Crystal; Functional; Spacing [Å]
Ta (110) coating on Ti-terminated TiB₂ (0001); r2SCAN+rVV10; 2.46